DFT results

* tetragonal Y3Ag2Au (No. 123): r²SCAN ΔE_f -0.53 eV per atom
* B20 CrGe: r²SCAN (remark: doubtful) lowest zone-center optical phonon frequency (negative if imaginary) 119.7 cm⁻¹
* tetragonal CaMgZn (No. 129): r²SCAN modulus of rigidity (G) 17.8 GPa, tensile modulus 45.9 GPa, Poisson's ratio 0.29, theoretical density 2.90 g/cm^3, bulk modulus 37.0 GPa, elastic anisotropy index Aᵁ 2.2
* orthorhombic TaSe5 (No. 63): r2SCAN+D3(BJ) maximum distance from Se to its first-shell neighbors 2.647 Å
* tetragonal Mg2CdZnS4 (No. 121), vacancy on the S sublattice: r2SCAN with HSE06 band edges emission linewidth at room temperature for electron capture by the +1 charge state 0.55 eV
* Ga8SbAs7 (F-43m): r²SCAN Frohlich mass (hole) 0.33 m0, Fröhlich effective mass for electrons 0.042 m0
* tetragonal Ni2Ga (No. 140), 8 GPa: r²SCAN (remark: without LO-TO splitting) ω_max(Γ) 384 cm⁻¹
* tetragonal MgHg4Te5(001) slab (No. 119), top layer a half-occupied layer of Hg, then Te, Hg, Te and Mg, from the bulk band edges: HSE conduction band minimum below the vacuum level 4.68 eV